{"compound": "MgSc2Se4", "space_group": "I-4", "method": "optPBE-vdW", "volume [Å³ per atom]": 30.0}